Q: What does r²SCAN+rVV10, for the best-conducting or the mean polarisation give for SrLa₃Te₄ in Cmmm, No. 65 (remark: above a zero of ε1 at 1.60 eV that is too damped to count)?
A: The lowest plasmon energy for the electric field along the most conductive direction or averaged over directions is 10.29 eV.